In$_5$N$_3$Sb$_2$ [#166] by HISS => volume of the conventional unit cell (hexagonal axes, 30 atoms) 543.9 Å³